crystal & space group & system & functional & incompressibility [GPa] & experimental value \\
\hline
K$_4$Ta$_3$O$_8$(OH)$_2$ & Amm2 & - & r2SCAN & 122 & - \\
RuNb$_4$N$_3$H$_2$ & P$\bar{6}$m2 & - & r2SCAN & 302 & - \\
MgIr$_2$Ga$_4$ & P4/mmm & - & r2SCAN & 146 & - \\
NbTa$_2$C$_3$ & I4/mmm & - & PBEsol & 336 & - \\
CeCr2Si2N & P4/mmm & - & PBE & 162 & - \\
NaLiBe$_2$N$_2$ & P2$_1$ & - & r²SCAN+rVV10 & 79 & - \\
CaGaGeH & P3m1 & - & PET-OMAD-S (machine-learned potential) & 54 & - \\
YV2Al4 & I4/mmm & - & r2SCAN & 120 & - \\
Nb$_2$TiC$_3$ & P$\bar{3}$m1 & - & PBEsol & 302 & - \\
Rh2VGa & Fm-3m & - & r2SCAN & 211 & - \\
zinc blende SiGe & F$\bar{4}$3m & +1% biaxial strain in the (001) plane & PBEsol & 77 & - \\
Li$_{12}$ScF$_{15}$ & C2/m & - & r2SCAN & 70 & - \\
PbHfS$_3$ & Pnma & - & r2SCAN & 83 & - \\
Ta$_2$TcRu & Fm$\bar{3}$m & - & r2SCAN & 274 & - \\
antifluorite sodium selenide & Fm$\bar{3}$m & +2% biaxial strain in the (001) plane & PBEsol & 22 & - \\
ZrSiC$_2$ & P3m1 & -1.5% biaxial strain in the (0001) plane & PBEsol & 174 & - \\
LiIrPtGa$_4$ & P4/mmm & - & r2SCAN & 136 & - \\
MoVC & P3m1 & on the lattice of TaVC & PET-OMat-S (machine-learned potential) & 172 & - \\
TiIrCoAl & P4mm & - & PET-OMat-S (machine-learned potential) & 185 & - \\
La3Pd4Ge4 & Immm & - & r2SCAN & 101 & - \\
Hf3WAl2C2 & P3m1 & - & r2SCAN & 162 & - \\
wurtzite ZnO & P63mc & -0.5% biaxial strain in the (0001) plane & PBEsol & 150 & unstrained ZnO (hexagonal, P63mc): bulk modulus = 143 GPa (293 K, polycrystal average from single-crystal data) \\
Hf$_3$ZrN$_4$ & P4/mmm & - & PET-OMAD-S (machine-learned potential) & 261 & - \\
ScInAl$_2$N$_4$ & P4mm & - & PBEsol & 207 & - \\
LaRh$_2$Si$_2$ & I4/mmm & - & PBEsol & 144 & - \\
NaGe$_3$ & Pm$\bar{3}$m & - & PBE+D3(BJ) & 55 & - \\
BC$_6$ & R$\bar{3}$m & - & r2SCAN & 398 & - \\
TbMg$_2$ & P6/mmm & - & PBE & 39 & - \\
ScPd2Sn & Fm-3m & on the lattice of YPd2Sn & PET-OMAD-S (machine-learned potential) & 84 & - \\
NiCu$_2$Zn & P4/mmm & - & PBEsol & 169 & - \\
distrontium cuprate & Immm & - & PBEsol & 108 & - \\
NbSiC$_2$ & P$\bar{4}$m2 & - & MACE-MPA-0 (machine-learned potential) & 144 & - \\